First-principles data

At the r²SCAN level, AlRb2Te3O12 [#166] shows an energy above the convex hull of 5 meV atom⁻¹, a crystal binding energy relative to isolated atoms of 4.08 eV atom⁻¹, a density of states at the Fermi energy of 0.28 per eV per atom, a γ_band of 12.1 mJ/(mol K²), a volumetric mass density of 5.10 g cm⁻³ and an E_form (SOC) of -1.516 eV atom⁻¹.
According to r²SCAN, SnGa2In2 [#12] has a crystal binding energy relative to isolated atoms of 2.68 eV atom⁻¹, a density of states at the Fermi energy of 0.37 per eV per atom, a γ_band of 4.40 mJ/(mol K²), a volumetric mass density of 6.71 g cm⁻³ and an E_form (SOC) of 0.067 eV atom⁻¹.